Computed values

## Ga2AlP2Sb in P3m1
GGA-PBEsol results
elastic stiffness coefficient c44: 35.05 GPa
Voigt-Reuss-Hill Poisson ratio ν_VRH: 0.268
Vickers hardness (empirical model): 5.847 GPa
longitudinal acoustic velocity (polycrystalline average): 5.366 km s⁻¹
v_t (polycrystal): 3.022 km s⁻¹
θ_D^el: 352.7 K

## Ni4Fe3Co in P4/mmm, #123
EAM (force field) results
elastic stiffness coefficient c44: 106.5 GPa
Voigt-Reuss-Hill Poisson ratio ν_VRH: 0.325
longitudinal acoustic velocity (polycrystalline average): 5.172 km s⁻¹
v_t (polycrystal): 2.636 km s⁻¹
θ_D^el: 392.6 K

## Cu6AlRh in P4/mmm, #123
PET-OMat-S (machine-learned potential) results
elastic stiffness coefficient c44: 91.61 GPa
Voigt-Reuss-Hill Poisson ratio ν_VRH: 0.340
longitudinal acoustic velocity (polycrystalline average): 5.108 km s⁻¹
v_t (polycrystal): 2.513 km s⁻¹
θ_D^el: 362.5 K

## Ga6As5Sb in P3m1
PET-MAD-S 1.6 (machine-learned potential) results
elastic stiffness coefficient c44: 32.05 GPa
Voigt-Reuss-Hill Poisson ratio ν_VRH: 0.240
Vickers hardness (empirical model): 5.778 GPa
longitudinal acoustic velocity (polycrystalline average): 4.591 km s⁻¹
v_t (polycrystal): 2.684 km s⁻¹
θ_D^el: 307.9 K

## In6ZrSc in P4/mmm, #123
PET-MAD-S 1.6 (machine-learned potential) results
elastic stiffness coefficient c44: 27.66 GPa
Voigt-Reuss-Hill Poisson ratio ν_VRH: 0.347
longitudinal acoustic velocity (polycrystalline average): 3.478 km s⁻¹
v_t (polycrystal): 1.684 km s⁻¹
θ_D^el: 199.9 K

## Al4As2PSb in I-4, #82
PET-OMAD-S+D3(BJ) (machine-learned potential) results
elastic stiffness coefficient c44: 47.14 GPa
Voigt-Reuss-Hill Poisson ratio ν_VRH: 0.286
Vickers hardness (empirical model): 5.359 GPa
longitudinal acoustic velocity (polycrystalline average): 5.645 km s⁻¹
v_t (polycrystal): 3.092 km s⁻¹
θ_D^el: 361.2 K

## Hg4CdSe2Te3 in I-4m2, #119
PET-MAD-S 1.6 (machine-learned potential) results
elastic stiffness coefficient c44: 16.04 GPa
Voigt-Reuss-Hill Poisson ratio ν_VRH: 0.377
longitudinal acoustic velocity (polycrystalline average): 2.766 km s⁻¹
v_t (polycrystal): 1.230 km s⁻¹
θ_D^el: 128.7 K

## IrCdLiH6 in F-43m, #216
N12 results
elastic stiffness coefficient c44: 29.66 GPa
Voigt-Reuss-Hill Poisson ratio ν_VRH: 0.312
longitudinal acoustic velocity (polycrystalline average): 3.852 km s⁻¹
v_t (polycrystal): 2.013 km s⁻¹
θ_D^el: 329.8 K

## In5ScN6 in P-4m2, #115
GGA-PBEsol results
elastic stiffness coefficient c44: 73.55 GPa
Voigt-Reuss-Hill Poisson ratio ν_VRH: 0.340
longitudinal acoustic velocity (polycrystalline average): 5.643 km s⁻¹
v_t (polycrystal): 2.781 km s⁻¹
θ_D^el: 375.4 K

## Zn3Hg2S3Te2 in R3m, #160
MACE-MPA-0 (machine-learned potential) results
elastic stiffness coefficient c44: 14.44 GPa
Voigt-Reuss-Hill Poisson ratio ν_VRH: 0.332
longitudinal acoustic velocity (polycrystalline average): 3.431 km s⁻¹
v_t (polycrystal): 1.722 km s⁻¹
θ_D^el: 192.3 K

## CuGaCl4 in I-4
MACE-MPA-0 (machine-learned potential) results
remark: doubtful: it relaxed to a cell whose proportions differ from the given one's by over 8%
elastic stiffness coefficient c44: 6.15 GPa
Voigt-Reuss-Hill Poisson ratio ν_VRH: 0.219
longitudinal acoustic velocity (polycrystalline average): 2.237 km s⁻¹
v_t (polycrystal): 1.341 km s⁻¹
θ_D^el: 143.4 K

## Al2BP2As in P3m1
PET-MAD-S 1.6+D3(BJ) (machine-learned potential) results
elastic stiffness coefficient c44: 54.51 GPa
Voigt-Reuss-Hill Poisson ratio ν_VRH: 0.235
Vickers hardness (empirical model): 9.209 GPa
longitudinal acoustic velocity (polycrystalline average): 7.554 km s⁻¹
v_t (polycrystal): 4.447 km s⁻¹
θ_D^el: 558.9 K